Simulation summary

Crystal & Symmetry & Theory & Result \\
\hline
monoclinic SnSi2 & #8 & DFT-PBEsol & volume of the conventional unit cell (24 atoms) 583.7 Å³ \\
cubic perovskite SrLiF3 & - & r²SCAN+rVV10 & cell volume 54.65 Å³; number of atoms in the cell 5; volume per atom 10.93 Å³ \\
trigonal Ti3ZrAs2P2 & #156 & DFT-r2SCAN & volume of the unit cell 136.3 Å³; number of formula units Z 1; volume per atom 17.04 Å³ \\
rhombohedral InZr2N & #166 & DFT-r2SCAN & unit cell volume (hexagonal axes, Z = 3) 209.8 Å³ \\
WC-type molybdenum mononitride & #187 & PET-MAD-S 1.6 (machine-learned potential) & conventional cell volume 20.19 Å³; number of atoms in the cell 2; volume per atom 10.10 Å³ \\
rhombohedral Ti2ZnMnO6 & #146 & rigid-ion Morse (force field) & cell volume (hexagonal axes, 30 atoms) 323.4 Å³ \\
orthorhombic Ni2IrSi6 & #71 & PET-OMat-S (machine-learned potential) & conventional cell volume (Z = 2) 252.8 Å³ \\
hexagonal titanium ditelluride (TiTe2) & #194 & vdW-DF3-opt1 & volume of the conventional unit cell (Z = 2) 162.3 Å³ \\
tetragonal ZrHfBa2O6 & #123 & DFT-PBEsol & cell volume 144.4 Å³; number of formula units Z 1 \\
fcc platinum & - & GFN1-xTB (tight binding) & unit cell volume (4 atoms) 69.21 Å³ \\
tetragonal Bi2InPd5 & #139 & DFT-r2SCAN & cell volume V 298.4 Å³; number of formula units Z 2 \\
monoclinic Nb2MnMg2O8 & #15 & r²SCAN+U & unit cell volume 592.3 Å³; number of formula units Z 4 \\